{"formula": "VCoNi2", "sg": "P4/mmm, #123", "xc": "r2SCAN", "average Bader volume of V [Å3]": 9.1, "average Bader volume of Co [Å3]": 11.5, "average Bader volume of Ni [Å3]": 11.5}